DFT results

Compound	Space group	Functional	Remark	Result
NbCsO3	R3m	PET-OMAD-S (machine-learned potential)	-	volume of the conventional unit cell (hexagonal axes, 15 atoms) 220.4 Å³
In4Ga2O9	Cmcm	HSE06	-	unit cell volume 723.6 Å³; number of formula units Z 4
AgPt3Ti2	Pbcm	r2SCAN	-	volume of the conventional unit cell (72 atoms) 1143 Å³; volume per atom 15.87 Å³
PtGd	Pnma	PBE	-	cell volume V 183.9 Å³; number of atoms in the cell 8
WS2	P63/mmc	rVV10	-	unit cell volume (6 atoms) 111.0 Å³; volume per atom 18.50 Å³
SnRbSbSe3	P21/m	r2SCAN+rVV10	-	unit cell volume 386.2 Å³; number of atoms in the cell 12
CrMoV2N4	P-6m2	SevenNet-l3i5 (machine-learned potential)	-	cell volume V (8 atoms) 73.10 Å³
Ta3GeO8	I-42m	PBE	-	cell volume 278.6 Å³; number of formula units Z 2
Ta2Sc5N5	I4/mmm	r2SCAN	-	volume of the conventional unit cell 307.0 Å³; number of formula units Z 2
GaBeNaCl4	P21/m	r2SCAN	-	cell volume 332.4 Å³; number of formula units Z 2
V2NiSe5	Cmcm	r2SCAN+rVV10	-	cell volume V (32 atoms) 647.4 Å³
B2 ScAg	Pm-3m	PBEsol	-	cell volume (Z = 1) 38.72 Å³
PtAu	Fd-3m	PET-OMAD-S (machine-learned potential)	-	unit cell volume (32 atoms) 508.4 Å³
Cd3HgSe2Te2	R3m	Stillinger-Weber (force field)	-	volume of the unit cell (hexagonal axes) 736.8 Å³; number of formula units Z 3
AuAgPd4	Cmmm	r2SCAN	-	volume of the conventional unit cell (12 atoms) 188.4 Å³
PdW	P4/nmm	HISS	-	volume of the unit cell (4 atoms) 61.18 Å³
CaAg4O3	Ima2	r2SCAN	-	unit-cell volume 980.5 Å³; number of atoms in the cell 64; volume per atom 15.32 Å³
Fe2NiAl	F-43m	r2SCAN	-	volume of the conventional unit cell 185.6 Å³; number of formula units Z 4
MoAlN2	P-3m1	rSCAN	-	cell volume (Z = 1) 36.58 Å³
CoTi	Pm-3m	MS-PBEl	-	unit cell volume 26.74 Å³; number of formula units Z 1
MoSi2-type Zr2Cu	-	EAM (force field)	doubtful: it relaxed to a cell whose proportions differ from the given one's by over 8%	volume of the unit cell (6 atoms) 110.5 Å³; volume per atom 18.42 Å³
rock-salt SrS	Fm-3m	PBEsol	-	volume of the conventional unit cell 212.8 Å³; number of formula units Z 4; volume per atom 26.59 Å³
Zn3SSe2	P31m	PBEsol	-	unit cell volume 255.2 Å³; number of formula units Z 2
La3MgO	Pm-3m	MACE-MPA-0 (machine-learned potential)	-	conventional cell volume (Z = 1) 132.5 Å³